Computed values

Within r2SCAN, orthorhombic KVO2(SO4) (P212121, orthorhombic) is found to have a largest squared electromechanical coupling factor for thickness-shear vibration of 0.5 %, a max. e31,f (clamped film) of 0.09 C/m2 and a maximum thin-film energy harvesting figure of merit of 0.11 GPa.
ZnBeTe2 (Cm) was studied in r2SCAN+rVV10 and r2SCAN, where its largest squared electromechanical coupling factor for thickness-shear vibration equals 0.3 %, its max. e31,f (clamped film) equals 0.10 C/m2 and its maximum thin-film energy harvesting figure of merit equals 0.13 GPa.
rhombohedral MoO3 (R3c, rhombohedral) was studied in r2SCAN, where its largest squared electromechanical coupling factor for thickness-shear vibration equals 77.7 %, its max. e31,f (clamped film) equals 6.90 C/m2 and its maximum thin-film energy harvesting figure of merit equals 77.8 GPa.
orthorhombic NbOF3 (P212121, orthorhombic) was studied in r2SCAN, where its largest squared electromechanical coupling factor for thickness-shear vibration equals 7.1 %, its max. e31,f (clamped film) equals 0.51 C/m2 and its maximum thin-film energy harvesting figure of merit equals 3.7 GPa.
Within r2SCAN+U and HSE06, hexagonal BaMnSi3O9 (P-6c2, hexagonal) is found to have a largest squared electromechanical coupling factor for thickness-shear vibration of 0.0 %, a max. e31,f (clamped film) of 0.05 C/m2 and a maximum thin-film energy harvesting figure of merit of 0.04 GPa.
Within r2SCAN, orthorhombic Na2ZnSiO4 (Pna21, orthorhombic) is found to have a largest squared electromechanical coupling factor for thickness-shear vibration of 0.1 %, a max. e31,f (clamped film) of 0.06 C/m2 and a maximum thin-film energy harvesting figure of merit of 0.09 GPa.
Within r2SCAN+U+rVV10 and HSE06, tetragonal CoMnSe2 (P-4m2, tetragonal) is found to have a largest squared electromechanical coupling factor for thickness-shear vibration of 2.6 %, a max. e31,f (clamped film) of 0.22 C/m2 and a maximum thin-film energy harvesting figure of merit of 0.7 GPa.
monoclinic YScSi2O7 (C2, monoclinic) was studied in r2SCAN, where its largest squared electromechanical coupling factor for thickness-shear vibration equals 9.2 %, its max. e31,f (clamped film) equals 0.79 C/m2 and its maximum thin-film energy harvesting figure of merit equals 6.6 GPa.